Formula & Space group & Method & E$_{form}$ [eV atom⁻¹] \\
\hline
HfCrAl$_4$ & Pmma, No. 51 & DFT (r2SCAN) & -0.11 \\
Zr$_2$MoGe$_2$ & P4/mbm, No. 127 & DFT (r2SCAN) & -0.75 \\
Th$_2$ReAl$_3$ & P6$_3$/mmc, No. 194 & r2SCAN+rVV10 & -0.42 \\
Ta$_4$SnB$_3$ & P6$_3$/mmc, No. 194 & DFT (r2SCAN) & -0.58 \\